When Sc$_6$NiRu$_2$Ir$_3$ in C2/m is calculated with r²SCAN, the unit cell volume (24 atoms) is 391.3 Å³. We ran PET-MAD-S 1.6+D3(BJ) (machine-learned potential) on Cd$_5$S$_2$Se$_3$ in R3m and found that its conventional cell volume (hexagonal axes) is 808.1 Å³ and its number of formula units Z is 3. When Cs$_2$Np$_2$O$_7$ in Pbam is calculated with r2SCAN+U, the unit cell volume (Z = 2) is 424.6 Å³ and the volume per atom is 19.30 Å³. When IrCoPtAl in P4mm is calculated with GGA-PBEsol, the cell volume (Z = 1) is 53.28 Å³. We ran PBE+D3(BJ) on NbWS$_2$Se$_2$ in Cm and found that its conventional cell volume is 227.1 Å³ and its number of atoms in the cell is 12. When WC-type VN is calculated with GGA-PBEsol, the volume of the conventional unit cell (2 atoms) is 16.67 Å³ and the volume per atom is 8.334 Å³. We ran HSE06+D3 on C$_6$H$_{10}$O$_6$ in C2 and found that its unit-cell volume is 384.9 Å³ and its number of atoms in the cell is 44. When Ba$_6$SSe$_3$Te$_2$ in C2/m is calculated with HSE, the volume of the conventional unit cell (24 atoms) is 916.5 Å³. We ran MACE-MPA-0 (machine-learned potential) on Ba$_2$VO$_4$ in I4/mmm and found that its unit-cell volume (Z = 2) is 221.4 Å³ and its volume per atom is 15.82 Å³. We ran PET-MAD-S 1.6 (machine-learned potential) on WTaGeSi$_3$ in Amm2 and found that its volume of the conventional unit cell (12 atoms) is 170.9 Å³. We ran GGA-PBEsol on ScGaO3 in P63cm and found that its unit-cell volume (Z = 6) is 325.8 Å³. We ran r2SCAN+U+rVV10 on MnSbF$_8$ in C2/m and found that its volume of the unit cell (20 atoms) is 246.8 Å³. We ran r2SCAN+rVV10 on Al$_2$Se$_3$ in I4$_1$md and found that its conventional cell volume is 544.2 Å³ and its number of atoms in the cell is 20. We ran r²SCAN on HfZrN$_2$ in P4/mmm and found that its unit cell volume is 47.28 Å³, its number of formula units Z is 1 and its volume per atom is 11.82 Å³. We ran SevenNet-l3i5 (machine-learned potential) on MoHfCN in P4/mmm and found that its cell volume is 45.52 Å³ and its number of atoms in the cell is 4. We ran PET-OMat-S (machine-learned potential) on Ni2Cu3 in C2/m and found that its unit cell volume (Z = 2) is 112.9 Å³.